Computed values

[r²SCAN] K2O (No. 14): net moment = 0.00 μB/formula unit
[r²SCANh] Li16Tl15Zn16PtS32 (No. 1) (remark: the magnetic order is undecided): magnetic moment = 1.00 μB per formula unit
[LDA+SOC] Fe3Si (No. 225): total spin moment = 4.80 μB/formula unit
[mBEEF] Sr2RuMnO6 (No. 127) (remark: another spin order may be lower): total spin moment = 5.79 μB per formula unit
[r²SCAN+rVV10] In5PbSb3Te (P1): net magnetic moment = 0.00 μB per formula unit
[r²SCAN] Ba2MoS4 (No. 62): M_tot = 0.00 μB per formula unit
[GGA-PBEsol] NbCo3Ge2 (No. 123) (remark: another spin order may be lower): total magnetic moment = 1.08 μB/formula unit
[r²SCAN+rVV10] ZrTiS6 (Pm): magnetic moment per formula unit = 0.00 μB